DFT results

CoNiSi2 (Pmm2) by PBE => total spin moment per formula unit 0.30 μB
NaRu(PO4)2 (R-3, No. 148) by r2SCAN => net moment 0.00 μB/formula unit
Ba4CrCuF12 (C2/m, No. 12) by PBEsol+U (remark: another spin order may be lower) => magnetic moment 3.00 μB/formula unit
Y7In8GaTe16 (R-3m) by HSEsol => total magnetic moment 0.00 μB/formula unit
WFe14Al (P4/mmm, No. 123) by r2SCAN => net moment 34.11 μB/formula unit
CdSb4Se7 (C2/m) by r2SCAN+rVV10 => magnetic moment per formula unit 0.00 μB
MgPd6Ga8 (R-3, No. 148) by r2SCAN => net moment 0.00 μB/formula unit
Gd4N2S3 (C2/m, No. 12) by r2SCAN => total magnetic moment 0.00 μB per formula unit
Mg3SeS2 (Cc) by r2SCAN+rVV10 => total spin moment 0.00 μB/formula unit
CaHg5TlF (P4/nmm, No. 129) by r2SCAN+rVV10 => total magnetic moment 0.00 μB per formula unit
ZnAl2GeSb4 (I-42m, No. 121) by r2SCAN+rVV10 => net moment 0.00 μB/formula unit
C6H20CoN2O12 (P-1) by r2SCAN+U+rVV10 => total spin moment 3.00 μB/formula unit